Compound	Space group	Functional	Unit cell volume (8 atoms) [Å³]	Volume per atom [Å³]
TiNiSi2	Pmn21	AM05	100.9	12.61